hexagonal WZnN<sub>2</sub> in P6<sub>3</sub>/mmc, no. 194 | PBEsol | unit cell volume (Z = 2) 77.89 Å³